{"compound": "orthorhombic Bi2Ga4O9", "space_group": "Pbam", "method": "B3LYP", "volume of the unit cell [Å³]": 406.8, "number of atoms in the cell": 30}